DFT (r2SCAN) run on monoclinic NaAuSe2 (space group P2_1/c, No. 14) finished: energy above hull = 0.0 meV/atom, cohesive energy = 3.00 eV/atom, density = 6.46 g/cm³, formation energy with spin-orbit coupling = -0.619 eV/atom
MACE-MPA-0 (machine-learned potential) run on MgCu2-type TmAl2 finished: volume = 19.8 Å³/atom
r²SCAN + SOC run on orthorhombic Mn3Rh5 (space group Amm2, No. 38) finished: magnetic hardness parameter = 1.75, bound on the energy product = 25 kJ/m³, spin magnetisation = 0.35 T
r²SCAN + SOC run on cubic CuCl (space group Pa-3, No. 205), conduction electrons (remark: The undoped crystal's own electrons and holes change the coefficient by 10 μV/K or more up to 10¹⁸ per cm³ at 900 K, and the second set's often at heavier doping and lower temperature too. Those values hang on the gap, and on giving electrons and holes the same relaxation time. r2SCAN usually makes a gap too narrow. HSE06 gives these bands a gap of 2.13 eV) finished: Seebeck coefficient at 600 K (doping 1e+18 per cm³) = -421 μV/K, Seebeck coefficient at 600 K (doping 1e+19 per cm³) = -230 μV/K, Seebeck coefficient at 600 K (doping 1e+20 per cm³) = -81 μV/K